First-principles data

At the r2SCAN+SOC level, orthorhombic IrRu₂W (Cmcm) shows a unit cell volume (16 atoms) of 226.4 Å³ and a volume per atom of 14.15 Å³.

According to HSE, monoclinic Cd₅MgS₄Te₂ (Cm) has a unit cell volume (Z = 2) of 673.8 Å³.

At the r2SCAN+rVV10 level, monoclinic AlGaHgSe₂S₂ (C2) shows a unit cell volume of 334.5 Å³ and a number of atoms in the cell of 14.

At the r²SCAN level, monoclinic CoBa₂O₄ (P2₁/c) shows a unit cell volume of 474.6 Å³ and a number of formula units Z of 4.

At the LDA level, tetragonal PbSi₅C₆ (P-4m2) shows a volume of the conventional unit cell (Z = 1) of 134.7 Å³ and a volume per atom of 11.22 Å³.

According to r²SCAN, orthorhombic Al₃Pt₅ (Pbam) has a unit-cell volume (16 atoms) of 232.5 Å³.

At the r2SCAN+rVV10 level, monoclinic ZrK₂CsCl₈ (P2/m) shows a conventional cell volume of 337.1 Å³ and a number of formula units Z of 1.

According to r²SCAN, rhombohedral Ti₂CAs (R3m) has a unit cell volume (hexagonal axes, 12 atoms) of 159.2 Å³.

At the PET-OMat-S+D3(BJ) (machine-learned potential) level, Fe3RuGa12 (Amm2) shows a volume of the conventional unit cell of 514.5 Å³ and a number of formula units Z of 2.

According to r²SCAN, CaMg2Cu2 (Cmmm) has a volume of the conventional unit cell (Z = 4) of 401.0 Å³ and a volume per atom of 20.05 Å³.

At the r²SCAN level, tetragonal AgRh₂Y₅ (I4/mcm) shows a cell volume of 795.2 Å³ and a number of formula units Z of 4.

According to GGA-PBEsol, SiGe (P3m1) has a volume of the unit cell of 169.9 Å³, a number of formula units Z of 4 and a volume per atom of 21.24 Å³.

According to r²SCAN, tetragonal Ir₃Ge₅Si₂ (I4/mmm) has a cell volume of 641.2 Å³ and a number of atoms in the cell of 40.

According to r2SCAN+D3(BJ)-ATM, tetragonal V₄Zr₃HfGe₄ (I4mm) has a conventional cell volume of 397.6 Å³ and a number of formula units Z of 2.

At the r2SCAN+D3(BJ) level, monoclinic C₁₂F₈N₄S₂ (C2/m) shows a unit cell volume (52 atoms) of 658.1 Å³.

According to r²SCAN, tetragonal Bi₂NiMn₄ (I4/mcm) has a cell volume V of 539.0 Å³ and a number of atoms in the cell of 28.

According to GGA-PBE, tetragonal TaSbS₅ (I4mm) has a cell volume V (Z = 2) of 509.1 Å³ and a volume per atom of 36.37 Å³.

At the GGA-PBE level, C15 Co₂Sc (remark: doubtful) shows a cell volume (24 atoms) of 327.2 Å³.

At the r²SCAN level, rhombohedral Sn₂Au₄MgLa (R-3m) shows a unit cell volume (hexagonal axes) of 519.6 Å³ and a number of atoms in the cell of 24.

According to SevenNet-0 (machine-learned potential), trigonal Hg₄BeMgSe₆ (P3m1) has a unit cell volume of 333.4 Å³ and a number of atoms in the cell of 12.

According to r2SCAN+rVV10, triclinic VPdKO₄ (P-1) has a cell volume V of 204.4 Å³, a number of atoms in the cell of 14 and a volume per atom of 14.60 Å³.

At the HSE level, trigonal SrGeTeO₆ (P312) shows a unit-cell volume of 121.2 Å³ and a number of formula units Z of 1.

According to GGA-PBEsol, BaSr2CaS4 (P2/m) has a volume of the conventional unit cell (8 atoms) of 215.3 Å³ and a volume per atom of 26.91 Å³.

According to GGA-PBE, hexagonal SrGe₂ (P6/mmm) has a cell volume (3 atoms) of 79.02 Å³.

According to GGA-PBE, cubic TiMg₄N₄ (P-43m) has a unit-cell volume of 113.7 Å³ and a number of atoms in the cell of 9.

According to r2SCAN+rVV10, monoclinic GaHg₂AgSe₂S₂ (Cm) has a unit cell volume of 396.5 Å³, a number of atoms in the cell of 16 and a volume per atom of 24.78 Å³.

At the r²SCAN level, orthorhombic Mg₂BaO₃ (Cmc2₁) shows a unit cell volume of 361.9 Å³ and a number of formula units Z of 4.

According to PBE+U, monoclinic V₂CrTlO₈ (P2₁/m) has a unit cell volume of 362.9 Å³ and a number of formula units Z of 2.

According to HSE, orthorhombic Pt₅PdB₂ (Immm) has a unit cell volume (16 atoms) of 214.0 Å³.

At the mBEEF level, cubic SnSrO₃ shows a unit cell volume of 67.65 Å³, a number of formula units Z of 1 and a volume per atom of 13.53 Å³.

According to r2SCAN+U, monoclinic Mo₂YLi₃O₆ (C2/m) has a conventional cell volume of 261.8 Å³ and a number of atoms in the cell of 24.

At the GGA-PBE level, orthorhombic TiNb₃O₈ (Cmmm) shows a unit cell volume (Z = 2) of 280.1 Å³ and a volume per atom of 11.67 Å³.